DFT results

- BiCoO3 [Pnma]: r2SCAN+U hull distance 102 meV per atom, density ρ 8.90 g/cm³, formation energy per atom including spin-orbit coupling -1.112 eV atom⁻¹
- GdHOSe [P21/m]: r2SCAN hull distance 0.0 meV per atom, cohesive energy of the solid 5.08 eV atom⁻¹, density ρ 6.05 g/cm³
- NiO6Pt2Rb2 [C2/m]: r2SCAN+U hull distance 0.0 meV per atom, density ρ 7.41 g/cm³, formation energy per atom including spin-orbit coupling -1.209 eV atom⁻¹
- NaCa2InCl8 [P2/m]: r2SCAN+rVV10 hull distance 26 meV per atom, cohesive energy of the solid 3.78 eV atom⁻¹, density ρ 2.66 g/cm³
- HI2Tl2 [C2/m]: r2SCAN+rVV10 hull distance 67 meV per atom, cohesive energy of the solid 2.50 eV atom⁻¹, density ρ 6.52 g/cm³, formation energy per atom including spin-orbit coupling -0.449 eV atom⁻¹
- Na2Ni7O14 [P-1]: r2SCAN+U hull distance 47 meV per atom, density ρ 4.23 g/cm³
- Cl6TeTl2 [Fm-3m]: r2SCAN+rVV10 hull distance 0.0 meV per atom, cohesive energy of the solid 2.71 eV atom⁻¹, density ρ 4.97 g/cm³, formation energy per atom including spin-orbit coupling -0.980 eV atom⁻¹
- C13H10N2O4 [Pc]: r2SCAN+rVV10 hull distance 314 meV per atom, cohesive energy of the solid 5.17 eV atom⁻¹, density ρ 1.59 g/cm³